the Sr-Ca-Pt-Pd compound Sr₂Ca₂Pt₂Pd (R3m) was studied in LDA (remark: doubtful: it includes the strain energy of another functional's geometry), where its energy of mixing from Ca4Pt2Pd and Sr4Pt2Pd in the R-3m structure equals 23.32 meV/atom.